First-principles data

Q: What does r2SCAN meta-GGA give for La2Zr2O5S2 [I4/mmm]?
A: The static dielectric constant is 17.0.

Q: What does rev-vdW-DF2 give for Cs5CuSbAs [R3m]?
A: The formation energy is -0.37 eV per atom.